Q: What does GGA-PBE give for wurtzite CdS [P63mc]?
A: The cell volume (Z = 2) is 104.7 Å³ and the volume per atom is 26.17 Å³.

Task: estimate the GFN1-xTB (tight binding) result for Sn<sub>2</sub>Ge<sub>7</sub>Si<sub>3</sub> [No. 156].
Answer: cell volume 297.3 Å³, number of atoms in the cell 12 and volume per atom 24.77 Å³

Q: What does sX-LDA give for the lithium lanthanum oxide LiLaO<sub>2</sub> [No. 166]?
A: The cell volume (hexagonal axes) is 160.8 Å³ and the number of formula units Z is 3.

Task: estimate the r²SCAN result for intermetallic CaPtBi [No. 186].
Answer: cell volume 143.9 Å³ and number of formula units Z 2

Task: estimate the r²SCAN+rVV10 result for gold(I) iodide [No. 141].
Answer: cell volume 545.9 Å³, number of formula units Z 8 and volume per atom 34.12 Å³

Task: estimate the r²SCAN result for Ag2OF [P21/c].
Answer: cell volume (16 atoms) 225.1 Å³

Q: What does r²SCAN give for the calcium magnesium nitride CaMgN [No. 160]?
A: The cell volume (hexagonal axes, 9 atoms) is 173.6 Å³ and the volume per atom is 19.29 Å³.

Task: estimate the r²SCAN result for HgP4 [P41212].
Answer: cell volume (20 atoms) 419.7 Å³